Computed values

ZnGa<sub>2</sub>Br<sub>8</sub> (No. 12)
functional: r²SCAN+rVV10
V<sub>zz</sub>(Zn): 3.08 ×10²¹ V/m²
asymmetry parameter η of the Zn EFG tensor: 0.02
unsigned quadrupole coupling constant (QCC) of Zn: 9.09 MHz
position of the highest-frequency peak in the zinc NQR spectrum: 2.73 MHz
V<sub>zz</sub>(Ga): -3.92 ×10²¹ V/m²
asymmetry parameter η of the Ga EFG tensor: 0.93

CrB-type scandium monosilicide
functional: r²SCAN
V<sub>zz</sub>(Sc): 0.62 ×10²¹ V/m²
asymmetry parameter η of the Sc EFG tensor: 0.50
unsigned quadrupole coupling constant (QCC) of Sc: 3.28 MHz
position of the highest-frequency peak in the scandium NQR spectrum: 0.685 MHz
V<sub>zz</sub>(Si): -2.20 ×10²¹ V/m²
asymmetry parameter η of the Si EFG tensor: 0.60

NbN<sub>2</sub>F<sub>5</sub> (No. 44)
functional: r²SCAN+rVV10
V<sub>zz</sub>(Nb): 20.8 ×10²¹ V/m²
asymmetry parameter η of the Nb EFG tensor: 0.03
unsigned quadrupole coupling constant (QCC) of Nb: 161 MHz
position of the highest-frequency peak in the niobium NQR spectrum: 26.9 MHz
V<sub>zz</sub>(N): -11.4 ×10²¹ V/m²
asymmetry parameter η of the N EFG tensor: 0.01

Sb(SH)S (Pnma)
functional: r²SCAN+rVV10
V<sub>zz</sub>(Sb): -23.7 ×10²¹ V/m²
asymmetry parameter η of the Sb EFG tensor: 0.05
unsigned quadrupole coupling constant (QCC) of Sb: 312 MHz
position of the highest-frequency peak in the antimony NQR spectrum: 93.4 MHz
V<sub>zz</sub>(H): 2.09 ×10²¹ V/m²
asymmetry parameter η of the H EFG tensor: 0.01

V2Ru3Pd3 (Pmmm)
functional: r²SCAN
V<sub>zz</sub>(V): 0.93 ×10²¹ V/m²
asymmetry parameter η of the V EFG tensor: 0.86
unsigned quadrupole coupling constant (QCC) of V: 1.17 MHz
position of the highest-frequency peak in the vanadium NQR spectrum: 0.231 MHz

MgFeIr6 (P4/mmm)
functional: r²SCAN
V<sub>zz</sub>(Mg): 0.16 ×10²¹ V/m²
asymmetry parameter η of the Mg EFG tensor: 0.17
unsigned quadrupole coupling constant (QCC) of Mg: 0.782 MHz
position of the highest-frequency peak in the magnesium NQR spectrum: 0.233 MHz
V<sub>zz</sub>(Fe): -0.67 ×10²¹ V/m²

β-lanthanum disulfide
functional: r²SCAN
V<sub>zz</sub>(La): 6.66 ×10²¹ V/m²
asymmetry parameter η of the La EFG tensor: 0.91
unsigned quadrupole coupling constant (QCC) of La: 33.2 MHz
position of the highest-frequency peak in the lanthanum NQR spectrum: 6.47 MHz

SmMnB<sub>4</sub> (No. 55)
functional: r²SCAN
V<sub>zz</sub>(Mn): 4.80 ×10²¹ V/m²
asymmetry parameter η of the Mn EFG tensor: 0.72
unsigned quadrupole coupling constant (QCC) of Mn: 38.3 MHz
position of the highest-frequency peak in the manganese NQR spectrum: 10.6 MHz

TlHoS2 (R-3m)
functional: r²SCAN+rVV10
V<sub>zz</sub>(Tl): -7.87 ×10²¹ V/m²
asymmetry parameter η of the Tl EFG tensor: 0.00
V<sub>zz</sub>(S): 1.14 ×10²¹ V/m²
asymmetry parameter η of the S EFG tensor: 0.00
unsigned quadrupole coupling constant (QCC) of S: 1.91 MHz
position of the highest-frequency peak in the sulfur NQR spectrum: 0.957 MHz

Sc2RuGa2 (C2/m)
functional: r²SCAN
V<sub>zz</sub>(Ru): -8.72 ×10²¹ V/m²
asymmetry parameter η of the Ru EFG tensor: 0.61
unsigned quadrupole coupling constant (QCC) of Ru: 97.0 MHz
position of the highest-frequency peak in the ruthenium NQR spectrum: 27.4 MHz

Y<sub>3</sub>MgIn<sub>3</sub>Te<sub>8</sub> (No. 166)
functional: r²SCAN+rVV10
V<sub>zz</sub>(Y): 1.71 ×10²¹ V/m²
asymmetry parameter η of the Y EFG tensor: 0.52
V<sub>zz</sub>(Mg): -0.22 ×10²¹ V/m²
asymmetry parameter η of the Mg EFG tensor: 0.00
unsigned quadrupole coupling constant (QCC) of Mg: 1.04 MHz
position of the highest-frequency peak in the magnesium NQR spectrum: 0.313 MHz

C<sub>17</sub>H<sub>14</sub>CuN<sub>3</sub>S (No. 2)
functional: r²SCAN+rVV10
V<sub>zz</sub>(Cu): -5.88 ×10²¹ V/m²
asymmetry parameter η of the Cu EFG tensor: 0.33
unsigned quadrupole coupling constant (QCC) of Cu: 31.3 MHz
position of the highest-frequency peak in the copper NQR spectrum: 15.9 MHz
V<sub>zz</sub>(S): 21.2 ×10²¹ V/m²
asymmetry parameter η of the S EFG tensor: 0.12

Tl<sub>2</sub>BaPbCl<sub>6</sub> (No. 14)
functional: r²SCAN+rVV10
V<sub>zz</sub>(Pb): 3.17 ×10²¹ V/m²
asymmetry parameter η of the Pb EFG tensor: 0.83

Ca<sub>2</sub>Pt<sub>6</sub>AlB (No. 166)
functional: r²SCAN
V<sub>zz</sub>(Ca): 1.29 ×10²¹ V/m²
asymmetry parameter η of the Ca EFG tensor: 0.00
unsigned quadrupole coupling constant (QCC) of Ca: 1.27 MHz
position of the highest-frequency peak in the calcium NQR spectrum: 0.272 MHz
V<sub>zz</sub>(Al): -4.53 ×10²¹ V/m²
asymmetry parameter η of the Al EFG tensor: 0.00

Sr<sub>2</sub>NiPtZn<sub>6</sub> (No. 225)
functional: r²SCAN
V<sub>zz</sub>(Sr): 0.00 ×10²¹ V/m²
V<sub>zz</sub>(Ni): 0.00 ×10²¹ V/m²
V<sub>zz</sub>(Pt): 0.00 ×10²¹ V/m²
V<sub>zz</sub>(Zn): -13.1 ×10²¹ V/m²
asymmetry parameter η of the Zn EFG tensor: 0.00
unsigned quadrupole coupling constant (QCC) of Zn: 38.6 MHz

C6H18I4N2Pb (P21/c)
functional: r²SCAN+rVV10
V<sub>zz</sub>(N): 1.20 ×10²¹ V/m²
asymmetry parameter η of the N EFG tensor: 0.23
unsigned quadrupole coupling constant (QCC) of N: 0.595 MHz
position of the highest-frequency peak in the nitrogen NQR spectrum: 0.481 MHz
V<sub>zz</sub>(Pb): -12.5 ×10²¹ V/m²
asymmetry parameter η of the Pb EFG tensor: 0.36

LaSbO (No. 12)
functional: r²SCAN
V<sub>zz</sub>(La): 2.34 ×10²¹ V/m²
asymmetry parameter η of the La EFG tensor: 0.03
unsigned quadrupole coupling constant (QCC) of La: 11.7 MHz
position of the highest-frequency peak in the lanthanum NQR spectrum: 2.50 MHz
V<sub>zz</sub>(Sb): -36.2 ×10²¹ V/m²
asymmetry parameter η of the Sb EFG tensor: 0.03

TlCaInSe<sub>3</sub> (No. 63)
functional: r²SCAN+rVV10
V<sub>zz</sub>(In): -11.4 ×10²¹ V/m²
asymmetry parameter η of the In EFG tensor: 0.35
unsigned quadrupole coupling constant (QCC) of In: 212 MHz
position of the highest-frequency peak in the indium NQR spectrum: 35.0 MHz

BaCu<sub>2</sub>CrS<sub>4</sub> (No. 23)
functional: r²SCAN
V<sub>zz</sub>(Ba): 6.57 ×10²¹ V/m²
asymmetry parameter η of the Ba EFG tensor: 0.43
unsigned quadrupole coupling constant (QCC) of Ba: 37.5 MHz
position of the highest-frequency peak in the barium NQR spectrum: 19.3 MHz
V<sub>zz</sub>(Cu): -8.28 ×10²¹ V/m²
asymmetry parameter η of the Cu EFG tensor: 0.03

LaRu2Ga2 (I4/mmm)
functional: r²SCAN
V<sub>zz</sub>(La): -13.5 ×10²¹ V/m²
asymmetry parameter η of the La EFG tensor: 0.00
unsigned quadrupole coupling constant (QCC) of La: 67.1 MHz
position of the highest-frequency peak in the lanthanum NQR spectrum: 14.4 MHz
V<sub>zz</sub>(Ru): 9.13 ×10²¹ V/m²
asymmetry parameter η of the Ru EFG tensor: 0.00

Sc<sub>2</sub>HfPt<sub>3</sub> (No. 71)
functional: r²SCAN
V<sub>zz</sub>(Sc): -0.81 ×10²¹ V/m²
asymmetry parameter η of the Sc EFG tensor: 0.80
unsigned quadrupole coupling constant (QCC) of Sc: 4.29 MHz
position of the highest-frequency peak in the scandium NQR spectrum: 0.857 MHz
asymmetry parameter η of the Hf EFG tensor: 0.56

LaFePdSb<sub>2</sub> (No. 11)
functional: r²SCAN
V<sub>zz</sub>(Pd): 1.53 ×10²¹ V/m²
asymmetry parameter η of the Pd EFG tensor: 0.05
unsigned quadrupole coupling constant (QCC) of Pd: 24.4 MHz
position of the highest-frequency peak in the palladium NQR spectrum: 7.31 MHz

Li<sub>5</sub>Ce<sub>5</sub>Si<sub>4</sub>N<sub>12</sub> (No. 117)
functional: r²SCAN
V<sub>zz</sub>(Si): -1.90 ×10²¹ V/m²
asymmetry parameter η of the Si EFG tensor: 0.27

La<sub>6</sub>Ir<sub>2</sub>C (No. 14)
functional: r²SCAN
V<sub>zz</sub>(C): -0.32 ×10²¹ V/m²
asymmetry parameter η of the C EFG tensor: 0.41